| Compound | Space group | Theory | Energy above hull [meV/atom] | Cohesive energy [eV/atom] | States at Fermi level [per eV per atom] | Unenhanced Sommerfeld coefficient [mJ/(mol K²)] | Density [g/cm³] | Formation energy with spin-orbit coupling [eV/atom] |
|---|---|---|---|---|---|---|---|---|
| barium cerium bismuth oxide (Ba2CeBiO6) | No. 148 | r2SCAN meta-GGA | 32 | 5.42 | 0.41 | 9.7 | 7.07 | -2.633 |